Compound  Symmetry  Theory  Result
AgSnTe2  I41/amd  r2SCAN  unit cell volume 447.5 Å³; number of atoms in the cell 16
KLa4Pd15  P4/mmm  r2SCAN  volume of the conventional unit cell 738.8 Å³; number of formula units Z 2
CaAg2InCl8  P2/m  r2SCAN+rVV10  cell volume V 301.4 Å³; number of formula units Z 1
Ga6AsSb5  Cm  PET-MAD-S 1.6 (machine-learned potential)  unit-cell volume 668.1 Å³; number of atoms in the cell 24
Ta3Zr5  P4/mmm  PBEsol  unit-cell volume (8 atoms) 161.6 Å³
Hf2Rh5Pt  Pbam  r2SCAN  unit cell volume (16 atoms) 242.6 Å³; volume per atom 15.16 Å³
CoSnSb  F-43m  HSE06  unit cell volume (Z = 4) 232.3 Å³
Pr(HSeO3)(SeO3)  Pca21  r2SCAN+rVV10  volume of the unit cell (80 atoms) 1103 Å³
LiCuHgCl4  I-4  r2SCAN  cell volume V (14 atoms) 343.4 Å³; volume per atom 24.53 Å³
Cu2ZrSTe2  C2/m  r2SCAN  unit cell volume 565.7 Å³; number of atoms in the cell 24; volume per atom 23.57 Å³
Ba2Sc2Ag2SeS5  Cm  r2SCAN  volume of the conventional unit cell 566.2 Å³; number of formula units Z 2
CrV3O6  R3  PET-OMat-S (machine-learned potential)  unit cell volume (hexagonal axes) 319.2 Å³; number of formula units Z 3; volume per atom 10.64 Å³
LaBr2Cl  Pm  r2SCAN+D3(BJ)  volume of the conventional unit cell 235.2 Å³; number of atoms in the cell 8
TlMgRuF6  Cm  r2SCAN  unit cell volume 558.7 Å³; number of atoms in the cell 36; volume per atom 15.52 Å³
CaAu2ZrSn2  R3m  SevenNet-l3i5 (machine-learned potential)  conventional cell volume (hexagonal axes) 443.6 Å³; number of formula units Z 3; volume per atom 24.64 Å³
Rb4LiSn8TeI2Cl17  P1  HSEsol  cell volume V 1050 Å³; number of atoms in the cell 33